First-principles data

According to r2SCAN, Sr2Pt2Si3Ge3 in C2 has a cell volume V of 391.9 Å³ and a number of formula units Z of 2.
At the SevenNet-0 (machine-learned potential) level, C5Si3 in P3m1 shows a cell volume V (8 atoms) of 72.58 Å³.